Calculated properties

film of germanium dioxide (100) (P42/mnm) on scandium nitride (100) (Fm-3m) by r2SCAN+rVV10 with HSE06 band edges => valence band lineup (GeO2 measured from ScN) -2.90 eV, conduction band lineup (GeO2 measured from ScN) -0.07 eV
Fm-3m PbS(111) on P63mc CdS(0001)A by r2SCAN+rVV10 with HSE06 band edges => valence band lineup (PbS measured from CdS) 1.63 eV
film of RbLuO2(0001) (R-3m) on BaMg2As2(0001) (P-3m1) by r2SCAN+rVV10 with HSE06 band edges => valence band lineup (RbLuO2 measured from BaMg2As2) 0.81 eV, conduction band lineup (RbLuO2 measured from BaMg2As2) 4.41 eV
film of indium antimonide (110) (F-43m) on potassium manganese fluoride (110) (Pm-3m) by r2SCAN+rVV10 with HSE06 band edges => valence band lineup (InSb measured from KMnF3) 2.36 eV, conduction band lineup (InSb measured from KMnF3) -2.62 eV